Simulation summary

| Formula | Space group | Functional | Result |
|---|---|---|---|
| Ta3Nb4Mo | No. 229 | DFT (PBEsol) | volume of the unit cell (Z = 2) 276.1 Å³ |
| Ta21Se4S3 | No. 25 | DFT (r2SCAN) | volume of the unit cell 1042 Å³; number of atoms in the cell 56 |
| BaCu2Si | No. 59 | DFT (r2SCAN) | cell volume V 169.0 Å³; number of formula units Z 2 |
| hexagonal close-packed rhenium | - | PET-OMAD-S (machine-learned potential) | unit cell volume 29.12 Å³; number of atoms in the cell 2 |
| orthorhombic antiperovskite Sr3SiO | - | DFT (r2SCAN) | unit-cell volume 513.0 Å³; number of atoms in the cell 20 |
| tetragonal PbTiO3 | P4mm | DFT (LDA) | unit-cell volume 60.62 Å³; number of formula units Z 1 |
| Rb2NaGdF6 | I4/m | r²SCAN+rVV10 | conventional cell volume 344.0 Å³; number of atoms in the cell 20 |
| CaZn2F6 | No. 60 | DFT (r2SCAN) | volume of the unit cell 437.0 Å³; number of formula units Z 4 |
| Pd2Au | No. 71 | DFT (r2SCAN) | volume of the conventional unit cell 94.56 Å³; number of atoms in the cell 6 |
| Cu2ZnTiS2Se2 | Aem2 | DFT (r2SCAN) | unit cell volume 654.4 Å³; number of atoms in the cell 32 |
| B4P3N | No. 215 | GFN1-xTB (tight binding) | unit-cell volume 82.70 Å³; number of atoms in the cell 8 |
| Ga7AlN5As3 | No. 156 | DFT (r2SCAN) | cell volume 240.5 Å³; number of atoms in the cell 16 |